Computed values

formula & symmetry & functional & remark & result & experiment \\
\hline
VLa$_3$PbO$_8$ & Cmcm, no. 63 & r²SCAN & - & entropy of lattice vibrations at 50 K 31 J/(mol K); entropy of lattice vibrations at 100 K 100 J/(mol K); entropy of lattice vibrations at 200 K 225 J/(mol K); entropy of lattice vibrations at 298 K 324 J/(mol K); entropy of lattice vibrations at 600 K 525 J/(mol K); entropy of lattice vibrations at 1000 K 684 J/(mol K) & - \\
rock-salt NdTe & - & r²SCAN+rVV10 & 4f levels left out & convex hull distance ΔE$_{hull}$ 0.0 meV per atom; density of states at the Fermi energy 0.55 per eV per atom; Sommerfeld parameter γ from the bare DOS at E$_F$ 2.58 mJ/(mol K²); crystal density 7.13 g/cm³; heat of formation with spin-orbit effects included -1.673 eV atom⁻¹ & density 7.4 g/cm³ (cubic, theoretical density), formation enthalpy -72 kcal/mol (298 K) \\
VLaGe & P4/nmm, no. 129 & r²SCAN & - & convex hull distance ΔE$_{hull}$ 141 meV per atom; E$_{coh}$ per atom 4.72 eV atom⁻¹; density of states at the Fermi energy 0.66 per eV per atom; Sommerfeld parameter γ from the bare DOS at E$_F$ 4.62 mJ/(mol K²); crystal density 6.43 g/cm³ & - \\
Zn$_2$Zr$_4$O & C2/m, no. 12 & a learned potential, harmonic, at constant volume, without any electrons' part, on a structure that the potential relaxed and DFT didn't & - & MLIP harmonic C$_V$(298 K) 160.3 J/(mol K) & - \\